Simulation summary

According to r²SCAN, Mg7Nb18O36 (magnesium niobium oxide) [P-3m1] has a unit cell volume of 707.6 Å³ and a number of atoms in the cell of 61.

According to r²SCAN, UReB4 (uranium rhenium boride) [Pmmm] has a unit cell volume (Z = 2) of 130.4 Å³.

At the HSE03 level, AlGaPd2Co2Mn2 [P-4m2] shows a unit cell volume (8 atoms) of 111.4 Å³.

At the rigid-ion Morse (force field) level, Ca2ZrTiO6 (calcium zirconium titanium oxide) [C2/m] shows a unit cell volume of 244.6 Å³ and a number of formula units Z of 2.

At the EAM (force field) level, intermetallic Au4Ag3 [Immm] shows a unit cell volume (Z = 2) of 234.6 Å³.

According to r2SCAN+D4, HgMoO4 (mercury molybdenum oxide) [I41/a] has a unit cell volume (24 atoms) of 308.6 Å³.

At the PBEsol level, intermetallic Sc3Pd7 [C2/m] shows a unit cell volume (Z = 2) of 313.7 Å³.

At the PBEsol level, SrHfNi4Si4 (strontium hafnium nickel silicide) [C2/m] shows a unit cell volume of 289.0 Å³, a number of formula units Z of 2 and a volume per atom of 14.45 Å³.

At the WC level, RuH3 (ruthenium hydride) [Pm-3m] shows a unit cell volume (4 atoms) of 21.94 Å³ and a volume per atom of 5.485 Å³.

At the r²SCAN level, intermetallic Sc3Pd4 [R-3] shows a unit cell volume (hexagonal axes, 42 atoms) of 731.6 Å³.

According to GFN1-xTB (tight binding), Ga3AlAs4 (gallium aluminum arsenide) [P3m1] has a unit cell volume of 187.2 Å³ and a number of formula units Z of 1.

According to PET-OMat-S+D3(BJ) (machine-learned potential), InGaTe2 (indium gallium telluride) [P3m1] has a unit cell volume of 259.3 Å³, a number of formula units Z of 2 and a volume per atom of 32.41 Å³.

At the r2SCAN+rVV10 level, InBiSrBaS5 [Cmc21] shows a unit cell volume of 938.5 Å³, a number of formula units Z of 4 and a volume per atom of 26.07 Å³.

At the TM level, intermetallic Ni7Zn [Fm-3m] shows a unit cell volume of 339.6 Å³ and a number of atoms in the cell of 32.

According to PBEsol, GeSc2Te4 [I-4m2] has a unit cell volume of 391.1 Å³ and a number of atoms in the cell of 14.

At the r²SCAN level, intermetallic RhNi4Al5 [P4/mmm] shows a unit cell volume of 120.6 Å³ and a number of formula units Z of 1.

At the MACE-MPA-0 (machine-learned potential) level, Li2NbOsO6 [R3] shows a unit cell volume (hexagonal axes, Z = 3) of 323.4 Å³ and a volume per atom of 10.78 Å³.

According to PBE, ZnSiO3 [Cm] has a unit cell volume (Z = 4) of 220.5 Å³ and a volume per atom of 11.02 Å³.

At the PET-OMat-S (machine-learned potential) level, TiMnO3-II (remark: not the ground state) shows a unit cell volume (hexagonal axes) of 334.2 Å³ and a number of formula units Z of 6.

According to r²SCAN, K2ZnN4H8 [P21/c] has a unit cell volume of 647.4 Å³ and a number of atoms in the cell of 60.

At the r²SCAN level, intermetallic LaMg11Zn [C2/m] shows a unit cell volume (Z = 2) of 601.9 Å³.

At the r²SCAN level, MnFeScO4 (manganese iron scandium oxide) [Imma] shows a unit cell volume (28 atoms) of 317.8 Å³.

According to r²SCAN, B20 RuGe [P213] has a unit cell volume (8 atoms) of 114.4 Å³.

According to r2SCAN+U, FeCaSiO4 [Imma] has a unit cell volume (28 atoms) of 308.6 Å³.